Computed values

compound & space group & system & theory & remark & result \\
\hline
tetragonal MgZnS2 & P-4m2 & Zn-on-S antisite (Zn_S), growth conditions most conducive to defect formation & r2SCAN with HSE06 band edges & further charges may be stable & defect formation energy of the +3 charge state for EF at the valence band edge -1.39 eV; defect formation energy of the +2 charge state for EF at the valence band edge -1.05 eV; defect formation energy of the +1 charge state for EF at the valence band edge 1.01 eV; defect formation energy of the 0 charge state for EF at the valence band edge 3.51 eV; defect formation energy of the -1 charge state for EF at the valence band edge 6.75 eV; defect formation energy of the -2 charge state for EF at the valence band edge 10.81 eV \\
hexagonal La3CuSnSe7 & P6_3 & -4.5% strain along the [11-20] axis, no transverse cell relaxation & PBEsol & without LO-TO splitting & ω_max(Γ) 260 cm⁻¹ \\
monoclinic K2CeI2Cl4 & C2/m & - & r2SCAN+rVV10 & - & E_form -2.04 eV per atom \\
rhombohedral LaCuO3 & R-3c & - & r2SCAN+U & - & ρ_calc 7.21 g/cc; energy above the convex hull of competing phases 14 meV atom⁻¹ \\
monoclinic Pb3Se2I2 & C2/m & - & HSE06 & - & calculated lowest direct bandgap 1.72 eV; calculated electronic band gap Eg with SOC included 1.08 eV; calculated minimum vertical band gap in the presence of SOC 1.10 eV \\
trigonal AlGeO3 & P-31m & H interstitial (H_i) & DD-RSH-CAM & - & transition level ε(+/−) measured from the VBM 4.91 eV; transition level ε(+/−) measured down from the CBM 1.95 eV \\
tetragonal Al2SiTe & I-42d & - & r2SCAN + spin-orbit coupling & The undoped crystal's own electrons and holes change the coefficient by 10 μV/K or more up to 10¹⁸ per cm³ at 900 K, and the second set's often at heavier doping and lower temperature too. Those values hang on the gap, and on giving electrons and holes the same relaxation time. r2SCAN usually makes a gap too narrow. HSE06 gives these bands a gap of 1.45 eV & S_undoped(600 K) with DOS scattering 31 uV/K; S_undoped(900 K) with DOS scattering -102 uV/K \\
monoclinic FeNi & Cm & - & r²SCAN & - & plasma energy ħω_p 6.12 eV; Fermi velocity vF (rms) 4.72 ×10⁵ m/s; ρλ 9.11 ×10⁻¹⁶ Ω m²; minimum plasma frequency 5.58 eV; ωp,max 6.90 eV; electrical resistivity times electron mean free path (ρ·λ) for transport along the best axis 6.15 ×10⁻¹⁶ Ω m² \\